DFT results

[DFT (r2SCAN)] Ba5(O2)4(OH)2 (space group P1): volume of the conventional unit cell (17 atoms) = 267.1 Å³
[MACE-MPA-0 (machine-learned potential)] NbAuB (space group P-62m): unit cell volume = 120.8 Å³, number of atoms in the cell = 9, volume per atom = 13.42 Å³
[MACE-MPA-0 (machine-learned potential)] Na3AgO (space group Pm-3m): unit cell volume (Z = 1) = 104.5 Å³
[SevenNet-0+D3(BJ) (machine-learned potential)] ordered ZnSe0.25S0.75 (space group P-43m): unit cell volume = 162.1 Å³, number of atoms in the cell = 8